Simulation summary

At the r²SCAN level, AlBP2 (Cm) shows a mean linear thermal expansion coefficient at 300 K of 3.365 10⁻⁶/K, a mean Grüneisen parameter at 300 K of 0.594, a heat capacity at constant pressure at 300 K of 73.64 J/(mol K) and an entropy at 298.15 K of 63.40 J/(mol K).
At the PET-OMAD-S (machine-learned potential) level, YGa3O6 (R3) shows a mean linear thermal expansion coefficient at 300 K of 8.788 10⁻⁶/K, a mean Grüneisen parameter at 300 K of 1.443, a heat capacity at constant pressure at 300 K of 197.1 J/(mol K) and an entropy at 298.15 K of 189.9 J/(mol K).